First-principles data

Zr2MoAu (P4/mmm) / DFT-r2SCAN / E above hull 3 meV atom⁻¹ / E_coh per atom 5.47 eV atom⁻¹ / D(E_F) 0.76 per eV per atom / band-structure Sommerfeld coefficient γ_band 7.20 mJ/(mol K²) / D_calc 10.28 g/cm3 / formation energy E_f calculated with spin–orbit coupling (SOC) -0.381 eV atom⁻¹